r²SCAN predicts that tetragonal Rh2FeNp (space group No. 123) has a colour CIELAB (L*) of 78, a colour CIELAB (a*) of -2, a colour CIELAB (b*) of 4 and a colour CIELAB (C*) of 4.
r2SCAN+rVV10 predicts that monoclinic SnZr4Te5 (space group No. 12) has a colour CIELAB (L*) of 69, a colour CIELAB (a*) of -1, a colour CIELAB (b*) of 5 and a colour CIELAB (C*) of 5.